Compound, Symmetry, Functional, Result
FeN, "I4/mmm, #139", PBEsol+DMFT, Sommerfeld coefficient 71.40 mJ/(mol K²)
ISbSr₂, "R3̄m, #166", r²SCAN, entropy at 298.15 K 195.32 J/(mol K)
GaSn₂, "R3̄m, #166", r²SCAN, energy above hull (E_hull) 132 meV per atom; cohesive energy (E_coh) 2.99 eV atom⁻¹; density of states at the Fermi level 0.43 per eV per atom; bare Sommerfeld coefficient 3.06 mJ/(mol K²); density 7.00 g/cc; DFT+SOC formation energy 0.134 eV atom⁻¹
orthorhombic perovskite NaO₃Os, -, r²SCAN, heat capacity at 50 K and constant volume 12.0 J/(mol K); heat capacity at 100 K and constant volume 41.5 J/(mol K); heat capacity at 200 K and constant volume 79.5 J/(mol K); heat capacity at 298 K and constant volume 97.5 J/(mol K); heat capacity at 600 K and constant volume 116.0 J/(mol K); heat capacity at 1000 K and constant volume 121.5 J/(mol K)